formula  symmetry  system  functional  remark  result
lutetium tantalate (LuTaO4)  I4_1/a  Ta self-interstitial  DD-RSH-CAM  further charges may be stable; From another starting structure this defect rearranged the whole cell, so a lower form exists, its energies are upper limits, and its levels may be wrong  transition level above valence band (+5/+3) 4.25 eV; transition level below conduction band (+5/+3) 2.99 eV; transition level above valence band (+3/+1) 4.73 eV; transition level below conduction band (+3/+1) 2.50 eV; transition level above valence band (+1/0) 5.67 eV; transition level below conduction band (+1/0) 1.56 eV
orthorhombic MgB12C2  -  Al replacing C  r2SCAN with HSE06 band edges  -  transition level above valence band (+3/+2) 0.45 eV; transition level below conduction band (+3/+2) 2.49 eV; transition level above valence band (+2/+1) 0.78 eV; transition level below conduction band (+2/+1) 2.16 eV
Li3NbO4  I-43m  W on Nb's site  HSE06  -  transition level above valence band (+1/0) 4.33 eV; transition level below conduction band (+1/0) 1.32 eV; transition level above valence band (0/-1) 4.86 eV; transition level below conduction band (0/-1) 0.78 eV
strontium disulfide (SrS2)  I4/mcm  Cl replacing S  HSE06  -  transition level above valence band (+1/-1) 0.71 eV; transition level below conduction band (+1/-1) 1.64 eV
barium peroxide (BaO2)  C2/c  N replacing O  r2SCAN with HSE06 band edges  -  transition level above valence band (+1/0) 1.32 eV; transition level below conduction band (+1/0) 3.66 eV; transition level above valence band (0/-1) 2.86 eV; transition level below conduction band (0/-1) 2.13 eV
pyrite-type CdS2  -  Cl replacing S  r2SCAN with HSE06 band edges  further charges may be stable  transition level above valence band (0/-1) 0.58 eV; transition level below conduction band (0/-1) 1.61 eV
ZnRb2H4  Pnma  vacancy on the H sublattice, crystallographic site 4c, frac. coords. [0.46, 0.25, 0.59]  r2SCAN with HSE06 band edges  -  transition level above valence band (+1/0) 2.95 eV; transition level below conduction band (+1/0) 2.24 eV; transition level above valence band (0/-1) 4.16 eV; transition level below conduction band (0/-1) 1.03 eV
Sr2GeO4  Pna21  C on O's site, site 4a at 0.14 0.33 0.61  r2SCAN with HSE06 band edges  -  transition level above valence band (+4/+3) 2.30 eV; transition level below conduction band (+4/+3) 3.17 eV; transition level above valence band (-1/-2) 4.03 eV; transition level below conduction band (-1/-2) 1.45 eV
ScTbRb2Te4  P2/m  Mg replacing Tb  r2SCAN+rVV10 with HSE06 band edges  further charges may be stable; 4f levels left out  transition level above valence band (0/-1) 0.12 eV; transition level below conduction band (0/-1) 1.60 eV
titanite-type CaGe2O5  C2/c  Ca self-interstitial  r2SCAN with HSE06 band edges  further charges may be stable  transition level above valence band (+2/0) 3.81 eV; transition level below conduction band (+2/0) 0.81 eV
yttrium scandate (YScO3)  P6_3cm  Mg replacing Y, Wyck. 4b, frac. coords. 1/3 2/3 0.04  DD-RSH-CAM  further charges may be stable  transition level above valence band (+1/-1) 1.95 eV; transition level below conduction band (+1/-1) 4.50 eV
AlGaN2  P3m1  Cr replacing Ga  r2SCAN with HSE06 band edges  -  transition level above valence band (+3/+2) 0.00 eV; transition level below conduction band (+3/+2) 4.21 eV; transition level above valence band (+2/+1) 0.43 eV; transition level below conduction band (+2/+1) 3.78 eV; transition level above valence band (+1/0) 2.69 eV; transition level below conduction band (+1/0) 1.52 eV